Calculated properties

We ran r2SCAN+rVV10 on monoclinic C11H21N2O5P (P2_1, monoclinic) and found that its distance to the convex hull is 195 meV atom⁻¹, its atomisation energy per atom is 4.43 eV/atom and its mass per unit volume is 1.45 g/cc.
We ran r2SCAN on orthorhombic PdRuMg4La2 (Amm2, orthorhombic) (remark: metallic, and in good metals electrons carry most of the heat) and found that its K/G is 2.14, its longitudinal sound velocity is 4.05 km s⁻¹, its transverse elastic wave velocity v_t is 2.18 km s⁻¹, its average acoustic velocity is 2.43 km s⁻¹, its T_Debye is 252 K and its minimum lattice thermal conductivity κ_min is 0.57 W/(m·K).
We ran r2SCAN+U shifted to the HSE06 gap on trigonal WTiMnO6 (P-31c, trigonal) and found that its photon energy hν at the 1 per micron onset of direct absorption is 3.37 eV, its calculated absorption onset relative to the band gap is 0.07 eV, its photon energy hν at the 10 per micron onset of direct absorption is 3.48 eV, its absorption coefficient at 589 nm from direct transitions is 0.00 per μm and its photovoltaic efficiency limit of a 0.5 μm film from direct optical transitions is 1.9 %.
We ran r2SCAN+rVV10 on monoclinic ScCuTlSe3 (P2_1/m, monoclinic) and found that its L* (CIELAB colour) is 58, its CIELAB a* is -4, its CIELAB b* (+ yellow, − blue) is -7 and its CIELAB chroma C* is 8.
We ran r2SCAN on Sc3MoMn8 (P1) and found that its avg. Bader vol. (Sc) is 11.7 Å3, its avg. Bader vol. (Mo) is 21.3 Å3 and its avg. Bader vol. (Mn) is 17.0 Å3.
We ran HSE06 on the (110) surface plane of cubic BaKSb (F-43m, cubic) (17.3 Å film) and found that its surface electron affinity is 2.01 eV.
We ran r2SCAN on orthorhombic YPb2RbF8 (Pmmm, orthorhombic) and found that its calculated minimum direct band gap with spin-orbit coupling is 4.62 eV.
We ran r2SCAN with HSE06 band edges on silicon on the nitrogen site in monoclinic Ca5Si2N6 (C2/m, monoclinic) (site 4i at 0.39 0 0.58) and found that its trap level E_t − E_v (−1/0) is 1.68 eV and its trap depth E_c − E_t (−1/0) is 2.04 eV.
When hexagonal Mn3Si (P6_3/mmc, hexagonal) is calculated with PBEsol (remark: not the ground state; without LO-TO splitting), the highest phonon wavenumber at q = 0 (without LO–TO splitting) is 387 cm⁻¹.
We ran HSE06 on orthorhombic MoTi5 (Cmmm, orthorhombic) and found that its calculated bandgap energy is 0.00 eV.
When Ba3ZnSb2O9 (P-3m1) (at 600 K) is calculated with r2SCAN, the ω at 50% κ_ph accumulation is 59 cm⁻¹ and the ω at 90% κ_ph accumulation is 220 cm⁻¹.
We ran r2SCAN on orthorhombic MoCa3N4 (Pmn2_1, orthorhombic) and found that its static ε_r is 10.8.
When a random substitutional alloy of Sr3Si0.375Ge0.625O (Pnma, orthorhombic) is calculated with r2SCAN+rVV10, the alloy mixing energy E_mix is 0.0 meV atom⁻¹, the interaction parameter of mixing Ω_mix is 0.000 eV per shared site, the mass per unit volume is 4.38 g/cc and the departure of the cell volume from Vegard's law (positive if larger) is 0.0 %.
When tetragonal Co8Si (I4/mmm, tetragonal) is calculated with r2SCAN, the spectral width of the indefinite-permittivity range is 0.00 eV and the average interband ε₂ between 800 and 2500 nm is 50.
We ran r2SCAN on monoclinic ordered InP0.6As0.4 (C2, monoclinic) and found that its lowest zone-center optical phonon frequency (negative if imaginary) is 67.67 cm⁻¹.
We ran r2SCAN on tetragonal Ga4CuSc5 (P4/mmm, tetragonal) and found that its reflectivity at 450 nm is 53 %, its reflectivity at 550 nm is 54 %, its reflectivity at 633 nm is 54 % and its reflectivity at 650 nm is 55 %.
We ran r2SCAN on Sc2SnAs (R-3m) and found that its formation energy is -1.10 eV/atom.
We ran r2SCAN+rVV10 on Si47C53 glass (at.%, mass density 2.746 g cm⁻³) (remark: a learned potential made the glass) and found that its pressure P is -9.9 GPa.
We ran r2SCAN+rVV10 on PdPt2Bi4 (C2/m) and found that its interband ε_2 at 0.5 eV is 94, its interband ε_2 at 0.75 eV is 70, its interband ε_2 at 1 eV is 54, its interband ε_2 at 1.25 eV is 36, its interband ε_2 at 1.5 eV is 28 and its interband ε_2 at 2 eV is 19.
When monoclinic Al3Cu2Sr4 (C2/m, monoclinic) is calculated with r2SCAN, the bulk elastic modulus is 30 GPa.
We ran r2SCAN on rhombohedral BaPbB2O6 (R-3, rhombohedral) and found that its shear elastic modulus is 34.7 GPa, its modulus of elasticity is 92.9 GPa, its Poisson's ratio σ is 0.34, its mass per unit volume is 5.59 g/cc, its hydrostatic bulk modulus is 91.6 GPa and its universal elastic anisotropy index is 1.8.
When monoclinic YLaO3 (C2, monoclinic) is calculated with r2SCAN, the ν of the strongest IR band is 274 cm⁻¹, the maximum IR mode intensity is 710 km/mol, the total infrared absorption intensity is 4428 km/mol and the maximum polar LO phonon wavenumber is 580 cm⁻¹.
When orthorhombic AuAgPd4 (Cmmm, orthorhombic) is calculated with r2SCAN, the formation energy is -0.06 eV/atom.
When orthorhombic CrK3O4 (Fmm2, orthorhombic) is calculated with r2SCAN + SOC, the Cr orbital moment for magnetization along the c axis is -0.003 Bohr magnetons and the local orbital moment on Cr for spin quantisation along the a axis is -0.018 Bohr magnetons.